Simulation summary

titanium monophosphide (P-6m2) was studied in GGA-PBEsol, where its softest optical mode frequency at q = 0 (negative if unstable) equals 342.7 cm⁻¹.